First-principles data

PBEsol on HSE06 bands gives electrons in delafossite CuInO2 (R-3m) a carrier drift mobility (300 K) of 190 cm²/(V s), a weighted mobility μw at room temperature of 60 cm²/(V s), a diffusivity at room temperature of 4.9 cm²/s, a transport relaxation time τ at room temperature of 51 fs, an acoustic-mode share of the electrical resistance to the nearest 5 per cent of 0.00 and a transport effective mass at room temperature of 0.47 m₀.